Simulation summary

Task: estimate the r2SCAN+rVV10 result for Pm-3m PdCu3(111) on R-3m YOF(0001).
Answer: shortest interatomic distance across the interface 2.36 angstrom and interfacial dipole 0.713 eV

Task: estimate the DFT-r2SCAN result for tetragonal W$_{2}$Ir$_{3}$Zn (space group P4/mmm).
Answer: elastic constant C$_{11}$ 599 GPa, elastic constant C$_{12}$ 123 GPa, elastic constant C$_{13}$ 207 GPa, elastic constant C$_{33}$ 414 GPa, elastic constant C$_{44}$ 186 GPa and elastic constant C$_{66}$ 114 GPa

Task: estimate the r2SCAN+rVV10 result for monoclinic C$_{12}$H$_{12}$CoN$_{8}$ (space group P2$_{1}$/c).
Answer: cell volume per atom 9.1 Å³ per atom

Q: What does r2SCAN+rVV10 give for Pd(111) deposited on LiNbO$_{3}$(11$\bar{2}$0) (remark: this method failed a lab check: a work of adhesion's change between two substrates)?
A: The work of separation is 1.07 J/m2, the work of adhesion W$_{ad}$ (at most 2γ_metal) is 1.07 J/m2 and the contact angle θ is 116 deg.

Task: estimate the DFT-r2SCAN result for tetragonal FrTcF$_{8}$ (space group P4/nmm).
Answer: cell volume per atom 16.4 Å³ per atom

Q: What does DFT-HSE06 give for rhombohedral Cs$_{4}$CdP$_{2}$ (space group R$\bar{3}$m)?
A: The calculated direct band gap is 1.73 eV and the calculated band gap in the presence of spin-orbit coupling is 1.39 eV.

Task: estimate the r2SCAN+U result for triclinic Co$_{2}$Mn$_{3}$Sn(PO$_{4}$)$_{6}$ (space group P1).
Answer: convex hull distance ΔE$_{hull}$ 41 meV atom⁻¹, volumetric mass density 3.72 g cm⁻³ and formation energy E$_{f}$ calculated with spin–orbit coupling (SOC) -2.194 eV per atom

Task: estimate the DFT-r2SCAN result for orthorhombic Au$_{8}$Zn$_{3}$Ga$_{2}$ (space group Cmmm).
Answer: imaginary part of the interband dielectric function at 0.5 eV 158, imaginary part of the interband dielectric function at 0.75 eV 73, imaginary part of the interband dielectric function at 1 eV 46, imaginary part of the interband dielectric function at 1.25 eV 25, imaginary part of the interband dielectric function at 1.5 eV 14 and imaginary part of the interband dielectric function at 2 eV 6.6

Q: What does DFT-r2SCAN give for the (112) surface of Pd5GaAs (space group P4/mmm) (ending in 2 Pd over PdGaAs)?
A: The WF is 4.80 eV.

Task: estimate the r2SCAN+rVV10 result for orthorhombic Sr$_{5}$Sb$_{2}$O$_{2}$ (space group Ima2).
Answer: electron effective mass 0.44 mₑ

Task: estimate the QSGW result for Ca3SnTe4 (space group R-3m).
Answer: QSGW direct band gap 2.35 eV

Task: estimate the r2SCAN+SOC result for holes in the valence band of tetragonal Lu$_{2}$Ge$_{2}$O$_{7}$ (remark: The holes are so heavy that they may hop rather than move in bands, which the calculation assumes).
Answer: Seebeck coefficient S at T = 900 K and doping concentration 1e+18 cm⁻³ 880 μV/K, Seebeck coefficient S at T = 900 K and doping concentration 1e+19 cm⁻³ 681 μV/K, Seebeck coefficient S at T = 900 K and doping concentration 1e+20 cm⁻³ 483 μV/K and Seebeck coefficient S at T = 900 K and doping concentration 1e+21 cm⁻³ 285 μV/K